{"formula": "BaGeZn", "sg": "P-6m2, hexagonal", "xc": "r2SCAN meta-GGA", "G-modulus [GPa]": 32.0, "modulus of elasticity [GPa]": 77.5, "negative ratio of transverse to axial strain": 0.21, "crystal density [g/cm3]": 5.54, "modulus of hydrostatic compression [GPa]": 44.6, "universal anisotropic index": 0.19}
{"formula": "AlTb", "sg": "Pbcm, orthorhombic", "xc": "r2SCAN meta-GGA", "G-modulus [GPa]": 47.1, "modulus of elasticity [GPa]": 115, "negative ratio of transverse to axial strain": 0.22, "crystal density [g/cm3]": 6.59, "modulus of hydrostatic compression [GPa]": 67.6, "universal anisotropic index": 0.13, "observed": "density = 6.621 g/cm³ (X-ray density)"}